Simulation summary

CdPt₂In (space group #25) was studied in PET-OMat-S (machine-learned potential), where its incompressibility equals 136 GPa.

Zr₂Pt₃Al₅ (space group #36) was studied in r2SCAN, where its worst-axis resistivity scaling figure of merit ρ0 × λ equals 73.4 ×10⁻¹⁶ Ω m².

Within LDA, Hf2VS2Se4 (space group P3m1) is found to have a net spin moment of 0.12 μ_B/atom.

Sc₂NbSbO₈ (space group #65) (in the Sc₂BiSbO₈ lattice) was studied in PBEsol, where its conduction-band effective mass equals 0.68 mₑ.